Calculated properties

monoclinic La$_3$Ni$_4$Ga$_2$ (space group C2/m) was studied in r2SCAN, where its cell volume equals 351.9 Å³ and its number of formula units Z equals 2.